PBEsol predicts that SSeTeZn3 [Imm2] has a lowest optical-branch frequency at the BZ center (negative for an imaginary mode) of 55.27 1/cm. HSE06 predicts that N2NaTa [I-42d] has a calculated min. direct gap of 3.87 eV and a calculated band gap including spin-orbit coupling of 3.74 eV.